HISS run on Hf5 Mg1 (space group P4/mmm, No. 123) finished: cell volume (6 atoms) = 136.9 Å³, volume per atom = 22.82 Å³
r²SCAN+rVV10 run on chalcopyrite CuGaS₂ finished: unit cell volume (16 atoms) = 293.9 Å³, volume per atom = 18.37 Å³